Simulation summary

Compound, Space group, Case, Theory, Remark, Result
W2Al3, P4/m, -, PET-MAD-S 1.6 (machine-learned potential), -, volume per atom 15.1 Å^3/atom
Ba2Au3Ge, Pmm2, -, DFT-r2SCAN, -, formation energy from the elements -0.74 eV atom⁻¹
Ti2BiAs, P63/mmc, -, DFT-r2SCAN, -, Vzz(Ti) -0.83 ×10²¹ V/m²; titanium electric field gradient (EFG) asymmetry parameter 0.00; Ti quadrupolar coupling constant CQ (absolute value) 4.95 MHz; Ti NQR frequency ν_NQR (highest line) 1.06 MHz; Vzz(Bi) -20.0 ×10²¹ V/m²; bismuth electric field gradient (EFG) asymmetry parameter 0.00
NiAsO₄, "I4₁md, #109", -, r²SCAN+U, -, hole effective mass mh* in the (001) plane 3.3 m₀; hole effective mass along [001] 3.1 m₀
Sc₂GeTe, "R3̄m, #166", -, DFT-PBEsol, without LO-TO splitting, maximum zone-center phonon frequency (no LO-TO splitting) 250 cm⁻¹
CdAg₂SiSe₄, "I4̄2m, #121", -, r²SCAN+rVV10, -, phonon free energy Fph(50 K) 26 meV atom⁻¹; phonon free energy Fph(100 K) 18 meV atom⁻¹; phonon free energy Fph(200 K) -9 meV atom⁻¹; phonon free energy Fph(298 K) -47 meV atom⁻¹; phonon free energy Fph(600 K) -208 meV atom⁻¹; phonon free energy Fph(1000 K) -480 meV atom⁻¹
Bi₂Mn₂Eu, "P3̄m1, #164", -, vdW-DF-cx+U, not the ground state, calculated electronic band gap 0.00 eV
ordered Hf₀.₅Ti₀.₅MoO₅, "P1̄, #2", -, DFT-PBEsol, -, "frequency of the lowest Γ-point optical mode (negative values denote imaginary frequencies) 45.79 cm⁻¹; relative permittivity εr (electronic contribution, averaged over directions) 4.364; orientationally averaged refractive index in the long-wavelength limit 2.089"
PrScO₃ (001) [Pnma]/PbS (110) [Fm3̄m] junction, -, -, r²SCAN+rVV10 with HSE06 band edges, 4f levels left out, valence band offset ΔEv (positive if lower in PbS) -2.12 eV
ScSrNaCl₆, "P3̄1c, #163", -, r²SCAN+rVV10 shifted to the HSE06 gap, -, refractive index for 589 nm light polarised normal to the c axis 1.74; RI at 589 nm (along c) 1.72
In₂CoSe₄, "I4̄, #82", -, r²SCAN+rVV10, -, Co 3d orbital occupancy per atom 7.4; occupied Co 3d band center relative to the valence band maximum -2.23 eV; In 5s orbital occupancy per atom 1.0; occupied In 5s band center relative to the valence band maximum -5.94 eV; In 5p orbital occupancy per atom 1.6; Se 4p orbital occupancy per atom 4.6
spinel Ga₂MgO₄, -, -, DFT-r2SCAN, -, per-axis rms displacement of Mg atoms from equilibrium at 298 K 0.067 Å; per-axis rms displacement of Ga atoms from equilibrium at 298 K 0.061 Å; per-axis rms displacement of O atoms from equilibrium at 298 K 0.067 Å
CoNi3Ga4Ge4, I-42m, -1.2% uniaxial strain along [110], DFT-PBEsol, -, frequency of the lowest Γ-point optical mode (negative values denote imaginary frequencies) 94.38 cm⁻¹
ScYO₃, "Ibca, #73", "Zr_Y center, Wyckoff position 8e at (0, 0.25, 0.04)", DFT-HSE06, -, E(0/+) - E_VBM 5.06 eV; donor ionization energy (0/+) 0.58 eV; acceptor ionization energy (−/0) 5.09 eV; E_CBM - E(−/0) 0.55 eV; E(2−/−) - E_VBM 5.51 eV; E_CBM - E(2−/−) 0.12 eV
MoNbS₄, -, nanosheet, MACE-MPA-0 (machine-learned potential), -, formation energy from the elements -0.94 eV atom⁻¹
AlCl₃, "R3̄, #148", under an applied pressure of 1.5 GPa, DFT (LDA), -, calculated electronic band gap 5.20 eV